{"compound": "ZnAuRuSc", "space_group": "Pmmm, No. 47", "method": "r²SCAN", "distance to the convex hull [meV atom⁻¹]": 39, "cohesive energy (E_coh) [eV atom⁻¹]": 4.31, "electronic density of states at the Fermi level N(EF) [per eV per atom]": 0.22, "band value of the electronic specific heat coefficient [mJ/(mol K²)]": 2.04, "theoretical density [g/cm³]": 10.8, "formation energy E_f calculated with spin–orbit coupling (SOC) [eV atom⁻¹]": -0.525}
{"compound": "TiLaO₃", "space_group": "C2/m, No. 12", "system": "(100)-oriented surface, film thickness 13.1 Å", "method": "PBEsol+DMFT", "linear specific heat coefficient γ [mJ/(mol K²)]": 3.465}
{"compound": "Pb₂V₃TiGe₂", "space_group": "P3m1, No. 156", "method": "PBEsol+DMFT", "linear specific heat coefficient γ [mJ/(mol K²)]": 28.592}
{"compound": "Ca5AuPb4", "space_group": "P4/mmm", "method": "r²SCAN", "distance to the convex hull [meV atom⁻¹]": 3, "cohesive energy (E_coh) [eV atom⁻¹]": 3.21, "electronic density of states at the Fermi level N(EF) [per eV per atom]": 0.37, "band value of the electronic specific heat coefficient [mJ/(mol K²)]": 8.8, "theoretical density [g/cm³]": 7.20, "formation energy E_f calculated with spin–orbit coupling (SOC) [eV atom⁻¹]": -0.720}
{"compound": "SrHfB₂O₆", "space_group": "R3̄, No. 148", "method": "r²SCAN", "vibrational entropy at 50 K [J/(mol K)]": 15, "vibrational entropy at 100 K [J/(mol K)]": 50, "vibrational entropy at 200 K [J/(mol K)]": 120, "vibrational entropy at 298 K [J/(mol K)]": 178, "vibrational entropy at 600 K [J/(mol K)]": 310, "vibrational entropy at 1000 K [J/(mol K)]": 424}
{"compound": "LiNi₄Sc", "space_group": "F4̄3m, No. 216", "method": "PBEsol+DMFT", "linear specific heat coefficient γ [mJ/(mol K²)]": 20.802}
{"compound": "Bi₃Te", "space_group": "Pmmn, No. 59", "method": "r2SCAN+rVV10", "distance to the convex hull [meV atom⁻¹]": 104, "cohesive energy (E_coh) [eV atom⁻¹]": 2.55, "electronic density of states at the Fermi level N(EF) [per eV per atom]": 0.67, "band value of the electronic specific heat coefficient [mJ/(mol K²)]": 6.36, "theoretical density [g/cm³]": 9.34}
{"compound": "Ag₂Pd₁₅La₂", "space_group": "R3̄m, No. 166", "method": "r²SCAN", "distance to the convex hull [meV atom⁻¹]": 15, "cohesive energy (E_coh) [eV atom⁻¹]": 4.33, "electronic density of states at the Fermi level N(EF) [per eV per atom]": 0.99, "band value of the electronic specific heat coefficient [mJ/(mol K²)]": 44.3, "theoretical density [g/cm³]": 10.53}